Calculated properties

Task: estimate the r2SCAN+rVV10 with HSE06 band edges result for a Se vacancy in SrCaTeSe [R3m] (in the growth that favours it most) (remark: further charges may be stable).
Answer: E_f(q = +2, E_F = E_VBM) -2.13 eV, E_f(q = +1, E_F = E_VBM) -1.30 eV and E_f(q = 0, E_F = E_VBM) 0.56 eV

Task: estimate the r2SCAN with HSE06 band edges result for Ge on the Ga site in SrGa2Ge2O8 [P21/c] (site 4e at 0.07 0.69 0.05, in the growth that favours it most).
Answer: E_f(q = +1, E_F = E_VBM) -3.38 eV and E_f(q = -1, E_F = E_VBM) 5.60 eV

Q: What does r2SCAN+rVV10 with HSE06 band edges give for a Br vacancy in LiSn2BrCl4 [C2/m] (in the growth that favours it most) (remark: By its imaginary polar vibration the perfect crystal would distort at 0 K, and these numbers are for the undistorted form)?
A: The E_f(q = +1, E_F = E_VBM) is -1.34 eV, the E_f(q = 0, E_F = E_VBM) is 1.17 eV and the E_f(q = -1, E_F = E_VBM) is 3.24 eV.

Task: estimate the r2SCAN with HSE06 band edges result for Ta on the Zr site in orthorhombic-I zirconium dioxide [Pbca] (in the growth that favours it most).
Answer: E_f(q = +1, E_F = E_VBM) -3.83 eV and E_f(q = -1, E_F = E_VBM) 5.86 eV

Q: What does r2SCAN with HSE06 band edges give for a Ta vacancy in β-tantalum oxynitride (in the growth that favours it most)?
A: The E_f(q = -3, E_F = E_VBM) is 15.26 eV, the E_f(q = -4, E_F = E_VBM) is 16.80 eV and the E_f(q = -5, E_F = E_VBM) is 18.83 eV.

Task: estimate the r2SCAN+rVV10 with HSE06 band edges result for Ni on the Mg site in MgCdTe2 [P3m1] (in the growth that favours it most).
Answer: E_f(q = +2, E_F = E_VBM) 1.53 eV, E_f(q = +1, E_F = E_VBM) 0.84 eV, E_f(q = 0, E_F = E_VBM) 0.96 eV, E_f(q = -1, E_F = E_VBM) 2.44 eV and E_f(q = -2, E_F = E_VBM) 5.17 eV

Q: What does r2SCAN with HSE06 band edges give for O vacancy in BaSr2O3 [P-3m1] (site 2d at 1/3 2/3 0.82, in the growth that favours it most) (remark: further charges may be stable)?
A: The E_f(q = +2, E_F = E_VBM) is -5.21 eV, the E_f(q = +1, E_F = E_VBM) is -2.73 eV and the E_f(q = 0, E_F = E_VBM) is 1.31 eV.

Task: estimate the r2SCAN+rVV10 with HSE06 band edges result for Mn on Mg's site in MgHgZn2Se4 [I-42m] (in the growth that favours it most).
Answer: E_f(q = -1, E_F = E_VBM) 2.85 eV

Q: What does r2SCAN+rVV10 with HSE06 band edges give for Cu on the Be site in Cu2BeSiTe4 [I-42m] (in the growth that favours it most)?
A: The E_f(q = 0, E_F = E_VBM) is 0.09 eV and the E_f(q = -1, E_F = E_VBM) is 0.12 eV.

Task: estimate the r2SCAN with HSE06 band edges result for a substitutional B dopant in lonsdaleite germanium (in the growth that favours it most).
Answer: E_f(q = 0, E_F = E_VBM) 0.87 eV and E_f(q = -1, E_F = E_VBM) 0.89 eV

Q: What does r2SCAN with HSE06 band edges give for Al on the Ti site in hafnium titanate [P-1] (in the growth that favours it most) (remark: further charges may be stable)?
A: The E_f(q = 0, E_F = E_VBM) is 1.78 eV and the E_f(q = -1, E_F = E_VBM) is 2.87 eV.

Q: What does r2SCAN with HSE06 band edges give for a Co vacancy in ZrCoBi [F-43m] (in the growth that favours it most)?
A: The E_f(q = +3, E_F = E_VBM) is 0.29 eV, the E_f(q = +1, E_F = E_VBM) is -0.14 eV and the E_f(q = 0, E_F = E_VBM) is 1.15 eV.

Task: estimate the r2SCAN with HSE06 band edges result for N on O's site in MgTa2O6 [P42/mnm] (site 4f at 0.31 0.31 0, in the growth that favours it most) (remark: further charges may be stable).
Answer: E_f(q = 0, E_F = E_VBM) 2.49 eV and E_f(q = -1, E_F = E_VBM) 3.89 eV

Q: What does r2SCAN+rVV10 with HSE06 band edges give for Al on the Li site in chalcopyrite lithium aluminum telluride (in the growth that favours it most)?
A: The E_f(q = +2, E_F = E_VBM) is -1.81 eV, the E_f(q = +1, E_F = E_VBM) is -0.06 eV, the E_f(q = 0, E_F = E_VBM) is 1.70 eV, the E_f(q = -1, E_F = E_VBM) is 4.56 eV, the E_f(q = -2, E_F = E_VBM) is 7.60 eV and the E_f(q = -3, E_F = E_VBM) is 11.01 eV.

Task: estimate the r2SCAN+rVV10 with HSE06 band edges result for a Sb vacancy in InGa2Sb3 [Cc] (site 4a at 0.37 0.41 0.11, in the growth that favours it most).
Answer: E_f(q = +3, E_F = E_VBM) 3.07 eV, E_f(q = -1, E_F = E_VBM) 2.44 eV, E_f(q = -2, E_F = E_VBM) 2.81 eV and E_f(q = -3, E_F = E_VBM) 3.31 eV

Q: What does r2SCAN with HSE06 band edges give for a Ge vacancy in kesterite copper zinc germanium sulfide [I-4] (in the growth that favours it most) (remark: further charges may be stable)?
A: The E_f(q = +2, E_F = E_VBM) is 2.88 eV, the E_f(q = +1, E_F = E_VBM) is 3.13 eV, the E_f(q = -1, E_F = E_VBM) is 4.35 eV, the E_f(q = -3, E_F = E_VBM) is 6.78 eV and the E_f(q = -4, E_F = E_VBM) is 9.00 eV.

Q: What does r2SCAN+rVV10 with HSE06 band edges give for N on Te's site in MgCd2ZnTe4 [I-4] (in the growth that favours it most)?
A: The E_f(q = +1, E_F = E_VBM) is 3.25 eV, the E_f(q = 0, E_F = E_VBM) is 3.13 eV and the E_f(q = -1, E_F = E_VBM) is 3.23 eV.

Task: estimate the r2SCAN+rVV10 with HSE06 band edges result for interstitial Pr in CsPrS2 [R-3m] (in the growth that favours it most).
Answer: E_f(q = +3, E_F = E_VBM) -3.63 eV, E_f(q = +2, E_F = E_VBM) -1.52 eV, E_f(q = +1, E_F = E_VBM) 0.97 eV, E_f(q = 0, E_F = E_VBM) 3.72 eV and E_f(q = -1, E_F = E_VBM) 6.97 eV

Task: estimate the r2SCAN with HSE06 band edges result for La on the Ca site in calcium orthostannate [Pbam] (in the growth that favours it most).
Answer: E_f(q = +1, E_F = E_VBM) -2.68 eV, E_f(q = 0, E_F = E_VBM) 1.77 eV and E_f(q = -1, E_F = E_VBM) 6.55 eV

Q: What does r2SCAN with HSE06 band edges give for In on the Cd site in Mg2HgCdS4 [I-42m] (in the growth that favours it most)?
A: The E_f(q = +1, E_F = E_VBM) is -1.55 eV and the E_f(q = 0, E_F = E_VBM) is 1.00 eV.

Task: estimate the r2SCAN with HSE06 band edges result for F on the O site in KScO2 [R-3m] (in the growth that favours it most) (remark: further charges may be stable).
Answer: E_f(q = +1, E_F = E_VBM) -2.92 eV and E_f(q = 0, E_F = E_VBM) 2.03 eV

Task: estimate the r2SCAN with HSE06 band edges result for N on the Se site in CdBeSe2 [Pna21] (site 4a at 0.05 0.6 0.66, in the growth that favours it most).
Answer: E_f(q = +1, E_F = E_VBM) 3.14 eV and E_f(q = -1, E_F = E_VBM) 3.54 eV

Task: estimate the r2SCAN+rVV10 with HSE06 band edges result for Se on the Mo site in Mo2Se3S [P3m1] (site 1b at 1/3 2/3 0.49, in the growth that favours it most).
Answer: E_f(q = 0, E_F = E_VBM) 3.27 eV, E_f(q = -1, E_F = E_VBM) 4.04 eV and E_f(q = -2, E_F = E_VBM) 5.32 eV

Task: estimate the r2SCAN+rVV10 with HSE06 band edges result for F on the Se site in Sr2TbAlSe5 [Cmc21] (site 4a at 0 0.5 0.91, in the growth that favours it most).
Answer: E_f(q = +1, E_F = E_VBM) -0.79 eV, E_f(q = 0, E_F = E_VBM) 1.63 eV and E_f(q = -1, E_F = E_VBM) 4.29 eV